Simulation summary

CoMnO2 (Pna21), transition: either
functional: HSE06 fit to orders
Curie-Weiss temperature from HSE06 energy mapping: -730 K